{"formula": "GdFeO3-type SmTiO3", "xc": "r2SCAN+U", "Curie temperature excluding 4f moments [K]": 45, "molecular-field ordering temperature without the contribution of the 4f moments [K]": 63, "Curie–Weiss temperature excluding 4f moments [K]": 63, "energy span of the magnon dispersion [meV]": 62, "magnon stiffness constant D [meV Å²]": 86, "exchange stiffness parameter [pJ/m]": 0.57}